Simulation summary

Q: What does r2SCAN give for Li1 Mg2 in I4/mmm, no. 139?
A: The unit cell volume is 124.0 Å³ and the number of atoms in the cell is 6.

Q: What does r2SCAN+rVV10 give for Ni1 O8 Re2 in P-3m1, no. 164?
A: The unit cell volume (11 atoms) is 164.9 Å³ and the volume per atom is 14.99 Å³.

Q: What does r2SCAN+U give for Co1 Li2 O3 in C2/m, no. 12?
A: The conventional cell volume is 294.5 Å³, the number of formula units Z is 6 and the volume per atom is 8.180 Å³.

Q: What does r2SCAN give for Bi1 O9 Sm1 W2 in Pnma, no. 62?
A: The volume of the conventional unit cell is 737.4 Å³ and the number of formula units Z is 4.

Task: estimate the PBE result for Au3 Ca5 in I4/mcm, no. 140.
Answer: conventional cell volume 905.6 Å³, number of atoms in the cell 32 and volume per atom 28.30 Å³

Q: What does PBEsol give for Cr1 Cs4 S3 Se1 in Cm, no. 8?
A: The unit cell volume (Z = 2) is 651.5 Å³.

Q: What does r2SCAN give for C4 Hf1 N1 Zr4 in I4/mmm, no. 139?
A: The unit cell volume (20 atoms) is 255.6 Å³.

Task: estimate the optB88-vdW result for tetragonal TlInTe₂.
Answer: cell volume V 553.6 Å³ and number of atoms in the cell 16